Calculated properties

Within r2SCAN, VGa3 (I4/mmm) is found to have an energy above hull of 74 meV/atom, a cohesive energy of 3.49 eV/atom, a states at Fermi level of 0.19 per eV per atom, an unenhanced Sommerfeld coefficient of 1.76 mJ/(mol K²) and a density of 7.51 g/cm³.

Within r2SCAN, MnCu$_4$Zn$_{15}$ (P4/mmm) is found to have an energy above hull of 33 meV/atom, a cohesive energy of 2.10 eV/atom, a states at Fermi level of 0.23 per eV per atom, an unenhanced Sommerfeld coefficient of 11.0 mJ/(mol K²) and a density of 8.08 g/cm³.

Within r2SCAN, CuZn$_2$MnS$_4$ (I$\bar{4}$2m) is found to have an energy above hull of 37 meV/atom, a cohesive energy of 3.54 eV/atom, a states at Fermi level of 0.36 per eV per atom, an unenhanced Sommerfeld coefficient of 6.72 mJ/(mol K²) and a density of 4.06 g/cm³.

Within r2SCAN, ScCoIrB$_2$ (I$\bar{4}$m2) is found to have an energy above hull of 40 meV/atom, a cohesive energy of 6.31 eV/atom, a states at Fermi level of 0.37 per eV per atom, an unenhanced Sommerfeld coefficient of 4.35 mJ/(mol K²), a density of 9.39 g/cm³ and a formation energy with spin-orbit coupling of -0.661 eV/atom.